At the r²SCAN level, tetragonal Ru5ZrSc4 (space group P4/mmm) shows a L* (CIELAB colour) of 72, a CIELAB red-green coordinate a* of -2, a CIELAB b* of 1 and a chroma C* of 2.